DFT results

At the r2SCAN with hybrid band edges level, amorphous Nb0.7Si0.3O1.71N0.43/GaN (remark: a learned potential made the glass) shows a hole barrier height of 0.534 eV.
According to r2SCAN, LiNbO2 in R3m has a band gap pressure coefficient of 6.3 meV/GPa, a calculated band gap volume deformation potential of -0.97 eV, a calculated volume deformation potential of the minimum direct band gap of -0.97 eV and a bulk modulus −V(∂P/∂V) of 155 GPa.
At the r2SCAN level, Y10Sn3As3 in P-62m, no. 189 shows a number of electrons in occupied 4d states per Y atom of 2.1, an occupied Y 4d band centre relative to E_F of -1.97 eV, a number of electrons in occupied 5s states per Sn atom of 1.3, an occupied Sn 5s band centre relative to E_F of -7.82 eV, a number of electrons in occupied 5p states per Sn atom of 3.2 and an occupied Sn 5p band centre relative to E_F of -2.31 eV.
At the r2SCAN level, LaAl3O6 in C2/m, no. 12 (temperature: 300) shows a lattice contribution to the thermal conductivity at 300 K, maximized over direction (Boltzmann equation, r2SCAN functional) of 17.35 W/mK, an average LTC at 300 K excluding isotope scattering, from r2SCAN Boltzmann transport calculations of 15.50 W/mK, a four-phonon contribution to the total scattering rate of heat-carrying phonons at 300 K (BTE, r2SCAN) of 4.2 %, a Λ_50 at 300 K (phonon BTE, r2SCAN) of 18.2 nm, a phononic thermal conductivity κ_ph parallel to the crystallographic a axis at 300 K from the BTE at the r2SCAN level of 17.34 W/mK and a phonon thermal conductivity along b at 300 K from r²SCAN Boltzmann transport calculations of 17.17 W/mK.
At the HSE06 level, Zn substituting for Mg in Mg4Rh7As6 in Im-3m (1 in 8) shows a DOS near E_F (about ±0.4 eV) of 0.255 states/eV per atom.
At the BLYP level, spinel MnFe2O4 shows a bulk modulus B of 144 GPa. When it is measured, the bulk modulus is 185 GPa (spinel).
According to r2SCAN, a dilute Si solute in Pd4S in P-421c (remark: it replaces S) has an E_sol at the solubility limit of 0.23 eV and a misfit volume ΔV of -0.9 Å³ per solute atom.
At the r2SCAN level, Pd2PtSn in P4/mmm, no. 123 shows an electronic density of states at the Fermi level N(E_F) of 0.20 per eV per atom.
According to r2SCAN, NaAgInF6 in P42nm, no. 102 has a number of electrons in occupied 2p states per F atom of 5.6 and a band center ε_2p − E_VBM of occupied F states of -2.90 eV.
At the r2SCAN with HSE06 band edges level, Lu3W on amorphous ZrO2 (remark: a learned potential made the glass; doubtful) shows a hole Schottky barrier of 4.336 eV.
According to r2SCAN, a Mn_Ir center in NiAs-type IrSn (doped with 16.7% manganese) has a cell length a of 4.063 Å, a c of 5.542 Å, a ⟨d_NN⟩ (dopant site, 8-fold coordination) of 2.786 Å and a per-atom volume change ΔV/V_0 of 2.034 %.
At the r2SCAN level, Sn3As2Se6 in P-3 shows an atomic volume of 28.5 Å³/atom.
At the r2SCAN level, Fe7Ga in Im-3m, no. 229 shows a r2SCAN full-QHA average linear CTE at 300 K of 12.5 ppm/K, a fraction of the positive contribution to thermal expansion canceled by modes with negative Grüneisen parameters at 300 K (r2SCAN) of 0.00 % and a high-temperature α_V·B_T (r2SCAN estimate) of 6.38 MPa/K.
At the r2SCAN level, the (001) surface of YPdSn in Pnma (ending in PdSn over Y) shows a direction-averaged surface stress (tensile positive) of 1.5 N/m.
According to r2SCAN, Y2Pd2Ge in C2/c, no. 15 has an imaginary part of the interband dielectric function at 3 eV of 10 and an imaginary part of the interband dielectric function at 5 eV of 8.3.
At the r2SCAN, from the optical spectrum level, Na5Li2Te2 in P4/nmm, no. 129 shows a conduction-electron plasma energy of 2.70 eV.
According to PBEsol, Y2ScInN4 in Cmmm, no. 65 (-1% [010] uniaxial strain) (remark: without LO-TO splitting) has a highest-frequency Γ mode without LO–TO splitting of 623 cm⁻¹.
At the r2SCAN with HSE06 band edges level, interstitial H in NaCa2IO6 in P21/c (remark: further charges may be stable) shows a zero-phonon energy for hole capture at a centre of charge -1 of 3.35 eV, a Franck–Condon shift for hole capture at charge -1 of 1.32 eV, a PL band maximum ħω_max for radiative capture of a VBM hole in charge state -1 of 2.03 eV and an emission FWHM at 300 K for hole capture in charge state -1 of 0.71 eV.
According to r2SCAN, RbKF3 in Imma has an average QTAIM atomic volume of Rb of 25.0 Å3, an average QTAIM atomic volume of K of 20.1 Å3 and an average QTAIM atomic volume of F of 17.5 Å3.
At the r2SCAN level, CeAg2In in Fm-3m, no. 225 shows an electronic density of states at the Fermi level N(E_F) of 0.43 per eV per atom.
At the r2SCAN level, Y2AgBiO6 in R3, no. 146 (remark: without LO-TO splitting) shows a highest-frequency Γ mode without LO–TO splitting of 592 cm⁻¹.
According to r2SCAN, La5Ga4 in C2/m, no. 12 has an elastic modulus c46 of -3.4 GPa.
At the LDA level, Fe2CrCSn in P4/mmm, no. 123 shows a net magnetic moment μ of 0.79 Bohr magnetons per atom.
At the HSE06 level, As migration by the vacancy mechanism in InP in F-43m (zinc-blende, on P's site, paired with a vacancy of P, charge +1) shows a three-dimensional migration energy of 2.49 eV and a maximum saddle-point energy of jumps in which the solute moves of 2.21 eV.
At the r2SCAN+rVV10 with HSE06 band edges level, Sm on Ag's site in Ag2ZnSnTe4 in I-4 (site 2c at 0 0.5 0.25, in the growth that favours it most) (remark: further charges may be stable) shows an E_form (E_F at midgap) of 2.66 eV.
According to PBEsol, PdPt5 in C2/m, no. 12 has a lowest zone-center optical phonon frequency (negative if imaginary) of 84.00 cm⁻¹.
According to r2SCAN, Gd3ScO6 in R-3 has an elastic modulus c15 of 8.4 GPa.
According to HSE06, La2Pd4GaAl3 in P-4m2, no. 115 (under uniaxial strain of -3.6% in the [001] direction, other dimensions fixed) has a DOS near E_F (about ±0.2 eV) of 0.439 states/eV per atom and a σ_uniaxial (tensile > 0) of -5.955 GPa.
According to LDA+U, Ba2SrFeO6 in Fm-3m, no. 225 has a DOS near E_F (about ±0.2 eV) of 0.535 states/eV per atom, a spin polarization P close to the Fermi level of -70.73 % and a highest spin magnetic moment among all atomic sites of 2.802 μ_B.
At the r2SCAN+rVV10 level, the 121Sb Mössbauer spectrum of Tl3CrSb2Te6 in C2/m shows an isomer shift (IS) at the Sb site relative to InSb of -6.51 mm/s, an eQV_zz(Sb) of -0.30 mm/s, an electric field gradient (EFG) V_zz at antimony nuclei of 0.69 ×10²¹ V/m² and a quadrupole asymmetry parameter for antimony of 0.42.
According to optB88-vdW, Tl2PBi in I-42d, no. 122 (remark: doubtful: it includes the strain energy of another functional's geometry) has an enthalpy of formation of 0.26 eV atom⁻¹.
According to r2SCAN, Ba2PdCu3Sb4 in P-4m2, no. 115 has a number of electrons in occupied 5p states per Ba atom of 6.0, an occupied Ba 5p band centre relative to E_F of -13.56 eV, a number of electrons in occupied 4d states per Pd atom of 9.4, an occupied Pd 4d band centre relative to E_F of -2.94 eV, a number of electrons in occupied 3d states per Cu atom of 9.8 and an occupied Cu 3d band centre relative to E_F of -3.07 eV.